First-principles data

cubic perovskite KMnF3 (Pm-3m)
functional: HSEsol
remark: in its own antiferromagnetic order
net magnetic moment per f.u.: 0.00 μB

U4FeSi3 (Cm)
functional: r2SCAN
net magnetic moment per f.u.: 0.53 μB

TiN
functional: r2SCAN+D4
net magnetic moment per f.u.: 0.00 μB

Cu₃TiTe₄ (P-43m)
functional: r2SCAN+rVV10
net magnetic moment per f.u.: 0.00 μB

Cs₂KPbF₅ (I4mm)
functional: r2SCAN
net magnetic moment per f.u.: 0.00 μB

FeTiNbO6 (P42nm)
functional: r2SCAN+U
net magnetic moment per f.u.: 0.00 μB

Cu₄ZrO₄ (P2/c)
functional: r2SCAN
net magnetic moment per f.u.: 0.00 μB

CdSi₂S₅ (C2)
functional: HSEsol
net magnetic moment per f.u.: 0.00 μB

VMnGe (P-62m)
functional: r2SCAN
net magnetic moment per f.u.: 0.00 μB

MnPt₄Fe₅ (P4/m)
functional: PBEsol
remark: doubtful; another spin order may be lower
net magnetic moment per f.u.: 18.79 μB

Ba₄Zn₄Ge₁₉ (R3c)
functional: r2SCAN
net magnetic moment per f.u.: 0.00 μB

Ba₂RuSnO₆ (Fm-3m)
functional: r2SCAN
remark: other calculations of this phase find no net moment
net magnetic moment per f.u.: 2.18 μB